KMo3Se3 in P63/m | r2SCAN | states at the Fermi level per eV per atom of its element (Mo 4d): 0.019 | states at the Fermi level per eV per atom of its element (Se 4p): 0.003
hexagonal Sc3Ir2In3 in P-62m, #189 | r2SCAN | permittivity at 633 nm (ε1): -2.7 | permittivity at 633 nm (ε2): 20
YMg4Au in P-62m | r2SCAN | reflectance (450 nm): 62 % | reflectance (550 nm): 64 % | reflectance (633 nm): 65 % | reflectance (650 nm): 64 %
hexagonal Ti2GeN in P63/mmc, #194 | r2SCAN (remark: metallic, and in good metals electrons carry most of the heat) | electronic thermal conductivity by Wiedemann Franz at 300 K: 38 W/(m K) | bulk over shear modulus: 1.92 | longitudinal sound speed: 7.15 km/s | transverse sound speed: 3.96 km/s | mean sound speed: 4.41 km/s | Debye temperature: 563 K | minimum lattice thermal conductivity: 1.5 W/(m K)
In2Sb2S3Te3 in R3m | PET-OMAD-S+D3(BJ) (machine-learned potential) | shear modulus (Hill average): 21.79 GPa | Young's modulus (Hill average): 57.15 GPa | elastic constant C11: 88.22 GPa | elastic constant C12: 39.77 GPa | elastic constant C13: 35.88 GPa | elastic constant C33: 62.75 GPa
tetragonal Ca2ScPd4Sn3 in P-4m2, #115, Sn-119 Moessbauer spectrometry | r2SCAN | mean isomer shift against CaSnO3 or SnO2: 1.71 mm/s
monoclinic MgAgGa4 in P2/m, #10 | r2SCAN | interband ε2 (3 eV): 9.4 | interband ε2 (5 eV): 2.2
triclinic C24H28N2 in P-1, #2 | r2SCAN+rVV10 | energy above hull: 133 meV/atom | cohesive energy: 4.87 eV/atom | density: 1.27 g/cm³
orthorhombic Ni2Ge(100) on fluorite-type NiSi2(110) | r2SCAN+rVV10 | work of separation: 2.55 J/m² | shortest distance across: 2.17 Å | contact potential: 0.0873 eV
hexagonal SmPdCd in P-62m, #189 | r2SCAN | bulk modulus: 86 GPa
triclinic C15H14N2OSe in P-1, #2 | r2SCAN+rVV10 | volume: 9.7 Å³/atom
Tl2MoCl2F4 in C2/m | r2SCAN+U | net magnetic moment: 0.00 μB/atom
tetragonal aluminum thiophosphate in P-42c, #112 | r2SCAN and r2SCAN+rVV10 | static dielectric constant: 5.5
trigonal BaCd2P2 in P-3m1, #164 | r2SCAN+rVV10 | bulk modulus: 59 GPa
trigonal La3Co2ScO9 in P-3m1, #164 | r2SCAN+U | mean electron effective mass: 1.00 m_e
L12 CrPd3 | r2SCAN | density of states within about 0.4 eV of the Fermi level: 1.100 states/eV per atom | largest spin moment on one atom: 3.576 μB